Simulation summary

| Formula | Symmetry | Theory | Correction by diffusion Monte Carlo to the cohesive energy [eV per atom] |
|---|---|---|---|
| sodium silicide (NaSi) | C2/c | diffusion Monte Carlo on cohesion (with LDA's fixed nodes, against r²SCAN) | -0.04 |
| antifluorite sodium oxide | - | diffusion Monte Carlo on cohesion (with LDA's fixed nodes, against r²SCAN) | 0.00 |